| formula | symmetry | method | result |
|---|---|---|---|
| Cu1 Ga2 Ir2 Mn1 Ti2 | P-4m2 | r2SCAN | electrons per atom (filled shells, Cu 3d) 9.7; band centre from the Fermi level (filled shells, Cu 3d) -3.48 eV; electrons per atom (filled shells, Ga 4s) 1.2; band centre from the Fermi level (filled shells, Ga 4s) -7.77 eV; electrons per atom (filled shells, Ga 4p) 2.7; band centre from the Fermi level (filled shells, Ga 4p) -3.90 eV |
| Sc2CrGa3 | P63/mmc | r2SCAN | electrons per atom (filled shells, Sc 3d) 1.8; band centre from the Fermi level (filled shells, Sc 3d) -1.68 eV; electrons per atom (filled shells, Cr 3d) 5.0; band centre from the Fermi level (filled shells, Cr 3d) -2.08 eV; electrons per atom (filled shells, Ga 4s) 1.1; band centre from the Fermi level (filled shells, Ga 4s) -6.88 eV |
| Ga2 Pd1 V1 | P4/mmm | r2SCAN | electrons per atom (filled shells, Ga 4p) 2.3; band centre from the Fermi level (filled shells, Ga 4p) -3.98 eV |
| C4 Nb1 Zr3 | R-3m | r2SCAN | electrons per atom (filled shells, Zr 4d) 2.8; electrons per atom (filled shells, Nb 4d) 3.8; electrons per atom (filled shells, C 2p) 3.3; band centre from the Fermi level (filled shells, C 2p) -3.20 eV |